DFT results

## Ca2Al2Se5 (space group P-3m1)
rVV10 results
volume: 26.5 A^3/atom

## nickel nitride (space group No. 182)
DFT-r2SCAN results
average linear coefficient of thermal expansion (CTE) at 1000 K: 11.7 ppm/°C
average linear coefficient of thermal expansion (CTE) at 1300 K: 12.0 ppm/°C

## CaGeF6 (space group No. 225)
SevenNet-l3i5+D3(BJ) (machine-learned potential) results
B0: 63 GPa

## Co2NbYSb2 (space group No. 31)
DFT-r2SCAN results
modulus of elasticity in shear: 73.3 GPa
tensile modulus: 184 GPa
Poisson's ratio: 0.25
volumetric mass density: 7.89 g/cm^3
K: 123 GPa
elastic anisotropy (universal index): 0.33

## cubic HfB12(111)/hexagonal Ru(0001)
r²SCAN+rVV10 results
separation work: 6.05 J m⁻²
minimum interfacial distance: 2.14 Å
contact potential: 1.04 eV

## AuPt2Ir (space group No. 166)
DFT-r2SCAN results
small-sphere absorption in water over the 400–700 nm range: 12 μm²/μm³
small-sphere absorption in water over the 700–1350 nm range: 2.2 μm²/μm³

## CrFeO2F2 (space group No. 25)
r²SCAN+U+rVV10 results
dE_g/dP: -2.1 meV/GPa
calculated dE_g/d ln V: 0.12 eV
calculated dE_g^dir/d ln V: 0.12 eV
d ln μ/d ln V of the magnetic moment μ: 0.04
K: 57.7 GPa

## AuRhV2 (space group No. 123)
DFT-r2SCAN results
unscreened plasma energy of the conduction electrons: 4.47 eV
smallest eigenvalue of the unscreened plasma frequency tensor: 4.17 eV
lowest bulk plasmon energy: 11.81 eV
absorptance averaged over the solar spectrum in the opaque limit: 38 %
luminous transmittance T_lum for a 10 nm thin film: 13 %
bandwidth of hyperbolic dispersion: 0.00 eV

## AlInAuCuTe4 (space group No. 82), ε_biax = +1.6% in the (110) plane
DFT-HSE06 results
length of lattice vector a: 6.233 Å
cell length c: 12.71 Å
volumetric mass density: 6.140 g/cm^3
average nearest-neighbor distance: 2.667 Å
shortest Au nearest-neighbour distance: 2.749 Å
maximum first-shell Au–neighbour separation r_max: 2.764 Å

## ordered Mg0.5Cd0.25Zn0.25Te (space group No. 121)
DFT-PBEsol results
volume: 32.2 A^3/atom

## Fe2Ca3O5 (space group No. 71)
DFT-PBEsol results
remark: doubtful
B0: 128 GPa

## Nb2YSi2 (space group No. 139)
DFT-r2SCAN results
remark: metallic, and in good metals electrons carry most of the heat
Pugh's ratio B/G: 2.71
longitudinal speed of sound: 5.94 km s⁻¹
shear-wave speed cs: 2.95 km s⁻¹
average acoustic velocity: 3.31 km s⁻¹
characteristic Debye temperature Θ: 371 K
κL,min: 0.93 W/m·K

## Ag3InGeO5 (space group P-1)
DFT-r2SCAN results
E_form: -1.05 eV/atom

## AuPt5Mg2 (space group No. 55), Au(Pt)^× center (site 2 of 3), periodic cell with 32 atoms
DFT-r2SCAN results
DOS near EF (about ±0.4 eV): 0.680 states/eV per atom

## scandium aluminate perovskite (space group No. 62)
B3LYP results
E_form: -3.60 eV/atom

## copper metavanadate (space group No. 2)
HSE06, on the structure from r²SCAN+U, of the electrons alone, at long wavelengths results
refractive index anisotropy (Δn): 0.154
refractive index (RI): 2.129